Zr8CuNiGa2 (space group P422)
functional: r2SCAN
cell volume (Z = 1): 235.0 Å³

CoPd2Ni (space group R3m)
functional: PBEsol
cell volume (hexagonal axes, Z = 6): 305.4 Å³